ScRuPtSn in I-4m2 was studied in DFT (r2SCAN), where its conventional cell volume (Z = 2) equals 134.1 Å³.

Within DFT (r2SCAN), La6CoIn in C2/m is found to have a cell volume V of 528.5 Å³ and a number of atoms in the cell of 16.

K4Li2AlGaP4 in I222 was studied in DFT (r2SCAN), where its cell volume V equals 552.5 Å³ and its number of formula units Z equals 2.

TaGeSi in Fdd2 was studied in PET-OMAD-S (machine-learned potential), where its unit-cell volume equals 361.6 Å³ and its number of formula units Z equals 8.

monoclinic CuO was studied in r²SCAN+U, where its unit-cell volume equals 84.88 Å³ and its number of formula units Z equals 4.

Within PET-OMAD-S (machine-learned potential), RhP in Cmcm is found to have a cell volume of 119.0 Å³, a number of atoms in the cell of 8 and a volume per atom of 14.87 Å³.

Within MACE-MPA-0 (machine-learned potential), WMo7N8 in Cm (remark: doubtful) is found to have a unit-cell volume of 318.1 Å³ and a number of formula units Z of 2.

Within DFT (r2SCAN), Nb6CN5 in P2/m is found to have a cell volume V of 130.1 Å³ and a number of formula units Z of 1.

Within DFT (LDA), Cs2RbKI4 in Cmmm is found to have a volume of the conventional unit cell of 740.3 Å³, a number of atoms in the cell of 16 and a volume per atom of 46.27 Å³.

Ga3AlO6 in R3 was studied in DFT (PBEsol), where its unit cell volume (hexagonal axes, 30 atoms) equals 281.6 Å³.

TiVSi4 in F222 was studied in PET-OMAD-S (machine-learned potential), where its volume of the unit cell equals 315.0 Å³, its number of atoms in the cell equals 24 and its volume per atom equals 13.12 Å³.

NbNiH3 in Cmcm was studied in DFT (r2SCAN), where its volume of the unit cell (Z = 4) equals 143.2 Å³.

Within r²SCAN+rVV10, BaMn2Sb2 in P-3m1 is found to have a unit cell volume of 149.0 Å³, a number of formula units Z of 1 and a volume per atom of 29.81 Å³.

Within WC, ScInAlGaN4 in P2/m is found to have a cell volume (8 atoms) of 84.38 Å³.

Ti3Ni20P6 in R3m was studied in DFT (r2SCAN), where its unit cell volume (hexagonal axes, Z = 3) equals 999.6 Å³ and its volume per atom equals 11.49 Å³.

Within PBEsol+D3(BJ), In5AlN6 in P3m1 is found to have a volume of the unit cell of 175.6 Å³ and a number of atoms in the cell of 12.

Within vdW-DF, InGaP2 in P3m1 is found to have a conventional cell volume of 200.7 Å³ and a number of formula units Z of 2.

Within hybrid DFT (HSE06), Na2Mg2Si2O7 in P-31m is found to have a volume of the conventional unit cell (Z = 1) of 139.2 Å³.

RbPdH3 in P63/mmc was studied in DFT (LDA), where its volume of the conventional unit cell equals 149.8 Å³ and its number of formula units Z equals 2.

LaIrP in I41md was studied in DFT (PBEsol), where its cell volume V equals 240.8 Å³ and its number of formula units Z equals 4.

Within PET-MAD-S 1.6+D3(BJ) (machine-learned potential), Be2Zn2Te3Se in Pm is found to have a cell volume of 189.0 Å³, a number of formula units Z of 1 and a volume per atom of 23.63 Å³.

Within DFT (r2SCAN), RuIr in Pmma is found to have a conventional cell volume of 55.36 Å³, a number of formula units Z of 2 and a volume per atom of 13.84 Å³.

Al5GaPBi2Sb3 in Cm was studied in SG4, where its unit-cell volume equals 675.1 Å³ and its number of atoms in the cell equals 24.

Sr2FeNbO6 in P4/mmm was studied in DFT (PBEsol) (remark: doubtful), where its cell volume V equals 121.5 Å³ and its number of atoms in the cell equals 10.